Simulation summary

| crystal | symmetry | method | mean bond length at the Ba site for 6-fold coordination [Å] | mean bond length at the Sr site for 6-fold coordination [Å] |
|---|---|---|---|---|
| BaSrCa4P4 | C2/m | r2SCAN | 3.368 | 3.341 |